Simulation summary

| Compound | Symmetry | System | Theory | Binding energy (positive if they attract) (F_O(+1) + Sc_Hf(-1) → F_O–Sc_Hf(0)) [eV] |
|---|---|---|---|---|
| monoclinic HfO2 | P21/c | F on O's site next to Sc on Hf's site | r2SCAN | 0.52 |